According to r2SCANh, ZnBeO2 [I-42d] has a net magnetic moment per f.u. of 0.00 μ_B.